Simulation summary

Compound & Space group & Theory & Remark & Result \\
\hline
FeV & P4/nmm, no. 129 & r2SCAN & doubtful & unit cell volume (4 atoms) 49.54 Å³; volume per atom 12.39 Å³ \\
AgScSe$_2$ & P-3m1, no. 164 & r²SCAN+rVV10 & - & unit-cell volume (4 atoms) 85.72 Å³ \\
HgF2 & Pnma & r²SCAN+D4 & - & unit cell volume (Z = 4) 154.1 Å³ \\
AuBa$_2$Cu$_3$ & Fmmm, no. 69 & r2SCAN & - & unit cell volume 1227 Å³; number of formula units Z 8; volume per atom 25.56 Å³ \\
AuMoTi$_2$ & P4/mmm, no. 123 & MACE-MPA-0 (machine-learned potential) & - & volume of the conventional unit cell (Z = 1) 65.60 Å³ \\
AuMgSr & Pnma, no. 62 & PBEsol & - & cell volume V (12 atoms) 306.7 Å³ \\
ScAgHfSe4 & Imma & PBEsol & - & unit cell volume (28 atoms) 678.7 Å³ \\
Ga$_2$MnNi$_3$ & P-3m1, no. 164 & r²SCAN+rVV10 & - & unit cell volume 71.29 Å³; number of atoms in the cell 6 \\
Ag$_3$Bi$_2$InO$_6$ & C2/m, no. 12 & MACE-MPA-0 (machine-learned potential) & - & unit cell volume (24 atoms) 422.9 Å³ \\
Cu$_7$Rh$_3$ & Cm, no. 8 & PBEsol & - & cell volume V (Z = 2) 242.6 Å³ \\
Co$_8$Mn & I4/mmm, no. 139 & r2SCAN & - & unit cell volume 200.2 Å³; number of formula units Z 2 \\
B$_4$P$_5$Sc & I-4, no. 82 & PET-MAD-S 1.6+D3(BJ) (machine-learned potential) & - & volume of the unit cell 275.6 Å³; number of atoms in the cell 20 \\
Ba$_2$LaNbO$_6$ & I4/m, no. 87 & HSE06 & - & cell volume V (20 atoms) 320.1 Å³ \\
AgPdY$_2$ & Fm-3m, no. 225 & LDA & - & volume of the conventional unit cell 337.5 Å³; number of formula units Z 4; volume per atom 21.09 Å³ \\
AmPo$_6$Tl$_9$ & I4/m, no. 87 & r²SCAN+rVV10 & - & unit cell volume 1085 Å³; number of atoms in the cell 32; volume per atom 33.90 Å³ \\
MgP$_4$Si$_2$Zn & Cm, no. 8 & r²SCAN+rVV10 & - & cell volume V (16 atoms) 317.5 Å³ \\